Within HSE06, V_O in amorphous O₀.₆₃₆₄Zr₀.₁₈₁₈Al₀.₁₈₁₈ (remark: this method missed its lab check; a learned potential made the glass) is found to have a standard deviation over sites of the vertical level above valence band (charge +1 to +2) of 0.45 eV, a standard deviation over sites of the vertical level above valence band (charge +1 to 0) of 0.10 eV, a standard deviation over sites of the vertical level above valence band (charge 0 to +1) of 0.66 eV, a standard deviation over sites of the vertical level above valence band (charge -1 to 0) of 0.26 eV and a standard deviation over sites of the vertical level above valence band (charge -2 to -1) of 0.18 eV. BiCuO₅As (space group P-1, #2) was studied in r²SCAN+U, where its electrons per atom (filled shells, Bi 6s) equals 1.7, its band centre from the valence band top (filled shells, Bi 6s) equals -8.12 eV, its electrons per atom (filled shells, Bi 6p) equals 1.4, its band centre from the valence band top (filled shells, Bi 6p) equals -3.50 eV, its electrons per atom (filled shells, Cu 3d) equals 9.2 and its band centre from the valence band top (filled shells, Cu 3d) equals -2.98 eV. BaSi₂ (space group P4₃32, #212) (+1.5% uniaxial deformation along [001]) was studied in r²SCAN, where its energy relative to the unstrained cell equals 1.262 meV/atom and its uniaxial stress, positive in tension equals 1.045 GPa. IrTiCa (space group P4/nmm, #129) was studied in r²SCAN, where its absorption of a small sphere in water (400 to 700 nm) equals 17 μm²/μm³ and its absorption of a small sphere in water (700 to 1350 nm) equals 5.6 μm²/μm³. Na2HfSnTe4 (space group P2/m) was studied in r²SCAN+rVV10, where its electrons per atom (filled shells, Te 5p) equals 4.7 and its band centre from the Fermi level (filled shells, Te 5p) equals -2.96 eV. Nd3NbO7 (space group Pnma) (at 600 K) was studied in r²SCAN, where its median free path (heat carriers) equals 4.4 nm, its median speed (heat carriers) equals 2.5 km/s and its median lifetime (heat carriers) equals 1.9 ps. ZnCu₂SiSe₄ (space group Pmn2₁, #31) was studied in GW (G0W0 from r²SCAN), where its quasiparticle weight at valence top equals 0.72 and its quasiparticle weight at conduction bottom equals 0.79. Within r²SCAN+U, FeBiBa₂O₆ (space group Fm-3m, #225) is found to have a vibrational free energy (50 K) of 48 meV/atom, a vibrational free energy (100 K) of 46 meV/atom, a vibrational free energy (200 K) of 33 meV/atom, a vibrational free energy (298 K) of 11 meV/atom, a vibrational free energy (600 K) of -97 meV/atom and a vibrational free energy (1000 K) of -297 meV/atom. Within r²SCAN+rVV10, BiMgLa₂ (space group P4/mmm, #123) is found to have a mean interband ε2 from 800 to 2500 nm of 21. MgB₂SiN₄ (space group I-42m, #121) was studied in r²SCAN+D3(BJ)-ATM (remark: doubtful), where its hole mass (harmonic mean over directions) equals 1.726 m_e. In experiments on unstrained CuYO2 (phase not stated), the optical gap is 3.5 eV. delafossite CuYO₂ (space group R-3m, #166) (+3% (0001) biaxial strain) was studied in HSE06, where its calculated band gap equals 3.88 eV. Within r²SCAN, PrB₄ (space group P4/mbm, #127) (remark: metallic, and in good metals electrons carry most of the heat) is found to have a bulk over shear modulus of 1.11, a longitudinal sound speed of 8.38 km/s, a transverse sound speed of 5.36 km/s, a mean sound speed of 5.89 km/s, a Debye temperature of 789 K and a minimum lattice thermal conductivity of 2.2 W/(m K).